| formula | space group | case | method | average Mössbauer isomer shift (IS) referenced to a source in a matrix of SmPd$_3$ [mm/s] |
|---|---|---|---|---|
| Gd$_8$CrTe$_{13}$Cl | Cmc2$_1$, no. 36 | 155Gd Mössbauer resonance | r²SCAN+rVV10 | 0.62 |